Calculated properties

Compound & Method & Remark & Result \\
\hline
Hf$_{0.37}$Ta$_{0.31}$Al$_{0.25}$Zr$_{0.07}$O$_{x}$ glass & r²SCAN+rVV10 & a learned potential made the glass & Born effective charge averaged over Al atoms 3.14 e; Born effective charge averaged over Hf atoms 5.00 e; Born effective charge averaged over O atoms -2.31 e; Born effective charge averaged over Ta atoms 5.65 e; Born effective charge averaged over Zr atoms 5.13 e \\
amorphous Zr81Ti19 oxide & r²SCAN+rVV10 & a learned potential made the glass & Born effective charge averaged over O atoms -2.61 e; Born effective charge averaged over Ti atoms 4.95 e; Born effective charge averaged over Zr atoms 5.27 e \\
Si$_{0.5}$Al$_{0.21}$La$_{0.17}$Sr$_{0.12}$O$_{x}$ glass & r²SCAN+rVV10 & a learned potential made the glass & Born effective charge averaged over Al atoms 2.73 e; Born effective charge averaged over La atoms 3.87 e; Born effective charge averaged over O atoms -1.83 e; Born effective charge averaged over Si atoms 3.18 e; Born effective charge averaged over Sr atoms 2.47 e \\
In$_{0.73}$W$_{0.17}$Al$_{0.1}$O$_{x}$ glass & r²SCAN+rVV10 & a learned potential made the glass & Born effective charge averaged over Al atoms 2.82 e; Born effective charge averaged over In atoms 3.37 e; Born effective charge averaged over O atoms -2.09 e; Born effective charge averaged over W atoms 5.46 e \\
Sn$_{0.71}$W$_{0.16}$Zn$_{0.13}$O$_{x}$ glass & r²SCAN+rVV10 & a learned potential made the glass & Born effective charge averaged over O atoms -2.06 e; Born effective charge averaged over Sn atoms 4.21 e; Born effective charge averaged over W atoms 5.61 e; Born effective charge averaged over Zn atoms 2.31 e \\
amorphous Si54N46 at 2.952 g/cm³ & r²SCAN+rVV10 & a learned potential made the glass & Born effective charge averaged over N atoms -2.90 e; Born effective charge averaged over Si atoms 2.47 e \\